DFT results

Crystal	Space group	Functional	Formation energy [eV/atom]
Pd2As	Fm-3m	r2SCAN	-0.3